Calculated properties

formula, space group, theory, remark, mean electron mass [electron masses]
La2AlLuO6, "Pm, monoclinic", DFT-PBEsol, -, 0.53
Cs2SbOCl5, "I4mm, tetragonal", DFT (LDA), -, 0.66
C2Cl4N3P, Cmcm, r²SCAN+D3(BJ), doubtful, 4.37
Ti3O5(OH)2, "C2/m, monoclinic", r²SCAN+rVV10, -, 3.20